First-principles data

According to r2SCAN+rVV10, DyNa2Cl5 in P21/c, No. 14 has a volume of the unit cell of 845.4 Å³ and a number of atoms in the cell of 32.

At the MACE-MPA-0 (machine-learned potential) level, ZnCuOS in Pmmm shows a unit cell volume of 57.87 Å³, a number of atoms in the cell of 4 and a volume per atom of 14.47 Å³.

At the vdW-DF3-opt2 level, 1T'-TaTe2 in C2/m shows a conventional cell volume of 471.2 Å³ and a number of formula units Z of 6.

According to DFT (LDA), rutile SnO2 in P42/mnm, No. 136 has a cell volume V of 73.16 Å³, a number of formula units Z of 2 and a volume per atom of 12.19 Å³.

According to DFT-r2SCAN, LiLaCaS3 in C2/m, No. 12 has a conventional cell volume (24 atoms) of 563.2 Å³.

According to r2SCAN+rVV10, BiZrLa in I4/mmm, No. 139 has a unit cell volume (12 atoms) of 349.3 Å³.

At the r2SCAN+rVV10 level, quartz-type GeO2 shows a unit-cell volume (Z = 3) of 118.6 Å³.

At the DFT-r2SCAN level, Co2W4Nb5Ta in I4mm, No. 107 (remark: doubtful: a missing or small moment may come from starting with too little spin, or none) shows a volume of the conventional unit cell of 384.0 Å³ and a number of atoms in the cell of 24.